LaAl(BO3)2 (R-3) was studied in HSE, where its total magnetic moment equals 0.00 μB/formula unit.
Within r²SCAN, ThV26 (Im-3m) (remark: the magnetic order is undecided) is found to have a total spin moment per formula unit of 0.00 μB.
Within r²SCAN, BP7O10N6 (P1) is found to have a total magnetic moment of 0.00 μB per formula unit.
Pb4HgTe5 (I4/m) was studied in r²SCAN+rVV10, where its total spin moment per formula unit equals 0.00 μB.
SrMn2Sn2 (Cmcm) was studied in GGA-PBE, where its total spin moment per formula unit equals 0.00 μB.
Within r²SCAN+U, Rb2Nb6VCl18 (R-3) is found to have a magnetic moment per formula unit of 3.00 μB.
Ba3Al2Sb4 (C2/m) was studied in HSE, where its net magnetic moment equals 0.00 μB/formula unit.
Rb2Co2O5 (Cccm) was studied in r²SCAN+U, where its net magnetisation per formula unit equals 0.00 μ_B.
Within r²SCAN, KCu6Sn2 (P4/mmm) is found to have a net magnetisation per formula unit of 0.00 μ_B.
Within HSE, A15 Nb3Pb is found to have a net magnetic moment of 0.7 μB/formula unit.
Within r²SCAN, CoIr2 (P-3m1) is found to have a total spin moment of 0.00 μB/formula unit.
Within GGA-PBE, ZrVW (P-4m2) is found to have a total spin moment of 0.00 μB/formula unit.
WReSe4 (P-6m2) was studied in r²SCAN+rVV10 (remark: another spin order may be lower), where its magnetic moment equals 0.97 μB per formula unit.
Within r²SCAN, LaAu3O6 (P-3m1) is found to have a magnetic moment per formula unit of 0.00 μB.
Within r²SCAN+rVV10, BiCuInSe4 (P-3m1) is found to have a magnetic moment of 0.00 μB/formula unit.
Within r²SCAN+U, VSi2O6 (Pbca) is found to have a magnetic moment per formula unit of 1.00 μB.
Zr2VRu3Si3 (Amm2) was studied in rSCAN (remark: another spin order may be lower), where its total magnetic moment equals 1.70 μB per formula unit.
Within r²SCANh, Cs2MnF5 (P4/mmm) (remark: not the ground state) is found to have a magnetic moment per formula unit of 4.0 μB.
Gd3In5 (Cmcm) was studied in r²SCAN, where its total magnetic moment per formula unit equals 0.00 μB.
Dy2ZnGa2O7 (Pnnm) was studied in r²SCAN (remark: 4f moments left out), where its magnetic moment equals 0.00 μB/formula unit.
CoAl3O4F4 (Pmm2) was studied in r²SCAN+U+rVV10, where its total moment μ_tot equals 0.00 μB per formula unit.
Within r²SCAN, LiAgC2 (P-6m2) is found to have a total spin moment per formula unit of 0.00 μB.
Na2LiAuTe2 (Pmc21) was studied in r²SCAN+rVV10, where its total magnetic moment equals 0.00 μB per formula unit.
TiIn2 (I41/amd) was studied in r²SCAN (remark: the magnetic order is undecided), where its magnetic moment equals 0.00 μB per formula unit.
BaSi3P2S4 (P21) was studied in r²SCAN+rVV10, where its net magnetisation per formula unit equals 0.00 μ_B.
Li5AgTa2Te8 (I-4m2) was studied in r²SCAN, where its net magnetic moment equals 0.00 μB per formula unit.
Within r²SCAN, RbAc2CuTeS3 (Cmcm) is found to have a net magnetic moment of 0.00 μB/formula unit.
Within revPBE, CuGaO2 (P3m1) is found to have a magnetic moment of 0.04 μB/formula unit.
NiMoO3 (P-1) was studied in r²SCAN+U (remark: the magnetic order is undecided), where its net magnetic moment equals 0.00 μB/formula unit.
NiSnF8 (C2/m) was studied in r²SCAN+rVV10, where its net moment equals 0.00 μB/formula unit.
Ta4Mo2Fe7 (R-3m) was studied in r²SCAN, where its magnetic moment equals 0.00 μB/formula unit.
Within r²SCAN, Na4VTeO6 (P-1) is found to have a total magnetic moment of 0.00 μB/formula unit.